Calculated properties

compound; space group; case; lab value; theory; result
aluminium antimonide (AlSb); P42/mnm; at a temperature of 600 K; -; r2SCAN+rVV10; "lattice thermal conductivity 7.2 W/(m K); isotopically pure lattice thermal conductivity 7.2 W/(m K); lattice thermal conductivity in 100 nm grains 4.6 W/(m K); lattice thermal diffusivity 5.5 mm²/s; isochoric heat capacity 1.32 MJ/(m³ K); heat capacity weighted anharmonic linewidth percent of frequency 1.3"
manganese scandium hafnium sulfide MnSc2HfS6; R3; at a temperature of 300 K; -; r²SCAN; "lattice thermal conductivity (a) 2.4 W/(m K); lattice thermal conductivity (b) 2.4 W/(m K); lattice thermal conductivity (c) 2.9 W/(m K)"
strontium calcium telluride SrCa2Te3; Immm; at a temperature of 300 K; -; r2SCAN+rVV10; "lattice thermal conductivity (a) 6.7 W/(m K); lattice thermal conductivity (b) 8.2 W/(m K); lattice thermal conductivity (c) 6.2 W/(m K)"
AgCrSnSe2S2; Imm2; at a temperature of 300 K; -; r²SCAN; "lattice thermal conductivity 2.5 W/(m K); isotopically pure lattice thermal conductivity 2.5 W/(m K); lattice thermal conductivity in 100 nm grains 1.5 W/(m K); lattice thermal diffusivity 1.5 mm²/s; isochoric heat capacity 1.73 MJ/(m³ K); heat capacity weighted anharmonic linewidth percent of frequency 1.9"
yttrium sesquisulfide (Y2S3); Pnma; at a temperature of 300 K; -; r²SCAN; "lattice thermal conductivity (a) 3.0 W/(m K); lattice thermal conductivity (b) 4.8 W/(m K); lattice thermal conductivity (c) 3.2 W/(m K)"
Cu2CdGeTe2S2; C2; at 300 K; -; r²SCAN; "lattice thermal conductivity (a) 3.7 W/(m K); lattice thermal conductivity (b) 3.8 W/(m K); lattice thermal conductivity (c) 3.8 W/(m K)"
AgZnPS4; I-4; at a temperature of 600 K; -; r²SCAN; "lattice thermal conductivity 0.88 W/(m K); isotopically pure lattice thermal conductivity 0.88 W/(m K); lattice thermal conductivity in 100 nm grains 0.66 W/(m K); lattice thermal diffusivity 0.49 mm²/s; isochoric heat capacity 1.79 MJ/(m³ K); heat capacity weighted anharmonic linewidth percent of frequency 7.3"
Mg3V2O8; R-3m; at 300 K; -; r²SCAN; "lattice thermal conductivity (a) 8.7 W/(m K); lattice thermal conductivity (b) 8.7 W/(m K); lattice thermal conductivity (c) 10 W/(m K)"
PbO; Pmn21; at 300 K; PbO (phase not stated): thermal conductivity 2.77 W/(m K) (ceramic, 311 K, bulk density 7.98 g/cm3, not fully dense); r2SCAN+rVV10; "lattice thermal conductivity 4.1 W/(m K); isotopically pure lattice thermal conductivity 4.1 W/(m K); lattice thermal conductivity in 100 nm grains 3.3 W/(m K); lattice thermal diffusivity 2.1 mm²/s; isochoric heat capacity 1.98 MJ/(m³ K); heat capacity weighted anharmonic linewidth percent of frequency 6.0"
magnesium nickel manganese oxide Mg14NiMnO16; P4/mmm; at a temperature of 300 K; -; r2SCAN+U; "lattice thermal conductivity (a) 27 W/(m K); lattice thermal conductivity (b) 27 W/(m K); lattice thermal conductivity (c) 28 W/(m K)"
nickel chromium fluoride NiCrF6; R-3; at a temperature of 600 K; -; r2SCAN+U; "lattice thermal conductivity (a) 3.4 W/(m K); lattice thermal conductivity (b) 3.4 W/(m K); lattice thermal conductivity (c) 4.6 W/(m K)"
hexagonal BaTcO3; -; at a temperature of 600 K; -; r²SCAN; "lattice thermal conductivity 2.8 W/(m K); isotopically pure lattice thermal conductivity 2.8 W/(m K); lattice thermal conductivity in 100 nm grains 2.3 W/(m K); lattice thermal diffusivity 0.97 mm²/s; isochoric heat capacity 2.88 MJ/(m³ K); heat capacity weighted anharmonic linewidth percent of frequency 3.3"
ullmannite-type BiIrTe; -; at a temperature of 300 K; -; r²SCAN; "lattice thermal conductivity 12 W/(m K); isotopically pure lattice thermal conductivity 12 W/(m K); lattice thermal conductivity in 100 nm grains 6.0 W/(m K); lattice thermal diffusivity 7.2 mm²/s; isochoric heat capacity 1.69 MJ/(m³ K); heat capacity weighted anharmonic linewidth percent of frequency 0.27"
Ca3BN3; P63/m; at 600 K; -; r²SCAN; "lattice thermal conductivity (a) 3.8 W/(m K); lattice thermal conductivity (b) 3.8 W/(m K); lattice thermal conductivity (c) 4.9 W/(m K)"
bismuth cuprate (Bi2CuO4); I4cm; at a temperature of 300 K; -; r²SCAN; "lattice thermal conductivity 5.6 W/(m K); isotopically pure lattice thermal conductivity 5.7 W/(m K); lattice thermal conductivity in 100 nm grains 3.9 W/(m K); lattice thermal diffusivity 2.6 mm²/s; isochoric heat capacity 2.19 MJ/(m³ K); heat capacity weighted anharmonic linewidth percent of frequency 2.4"
La2Zr2O5Se2; I4/mmm; at a temperature of 600 K; -; r²SCAN; "lattice thermal conductivity 3.5 W/(m K); isotopically pure lattice thermal conductivity 3.5 W/(m K); lattice thermal conductivity in 100 nm grains 2.7 W/(m K); lattice thermal diffusivity 1.6 mm²/s; isochoric heat capacity 2.10 MJ/(m³ K); heat capacity weighted anharmonic linewidth percent of frequency 5.1"